Calculations on TiSnPtSe6 in P3m1 (+1.2% biaxial strain in the (0001) plane) with r²SCAN+D3(BJ) yield a V/N of 23.5 Å³ per atom.
With HSE06+D3(BJ), we obtain for SnZnTe2 in P3m1 a V/N of 31.7 Å³ per atom.
With HSE06 hybrid DFT, we obtain for Zn3Ga3Si2TaO14 in P321 a V/N of 11.2 Å³ per atom.
With r2SCAN meta-GGA, we obtain for pyrochlore Bi2Ti2O7 a V/N of 12.5 Å³ per atom.
Calculations on a statistically disordered mixed crystal of PdxZn1−xCu (x = 0.233) in Pm-3m with r2SCAN meta-GGA (remark: The cell didn't keep the structure that is given, since its atoms lie 0.36 Å (rms) from their sites and it was strained by 11%, so its values are those of a distorted form) yield a V/N of 12.6 Å³ per atom.
With r²SCAN+rVV10, we obtain for Tl2CdSe4 in I-4 a V/N of 29.3 Å³ per atom.
With DFT (PBEsol), we obtain for ordered KSe0.5S0.5 in P63mc a V/N of 31.0 Å³ per atom.
Calculations on LiSnAs in R-3m with r²SCAN+rVV10 yield a V/N of 21.9 Å³ per atom.
With r2SCAN meta-GGA, we obtain for MgV4Os5 in P4/mmm a V/N of 13.9 Å³ per atom.
Calculations on MnFe3Co2Ni2 in C222 with PET-OMat-S (machine-learned potential) yield a V/N of 11.2 Å³ per atom.
Calculations on MnCoPdAl in F-43m with r2SCAN meta-GGA yield a V/N of 13.2 Å³ per atom.
With r2SCAN meta-GGA, we obtain for Hf2OsBi in P4/mmm a V/N of 21.1 Å³ per atom.
With DFT (PBEsol), we obtain for BaSnZr2O6 in Amm2 a V/N of 14.5 Å³ per atom.
Calculations on Ba4Hf3TiO12 in Amm2 with SevenNet-l3i5 (machine-learned potential) yield a V/N of 14.6 Å³ per atom.
Calculations on RbKPuF6 in P-31c with r2SCAN meta-GGA yield a V/N of 21.8 Å³ per atom.
Calculations on Ca3AgMg2 in P4/mmm with GAM yield a V/N of 29.5 Å³ per atom.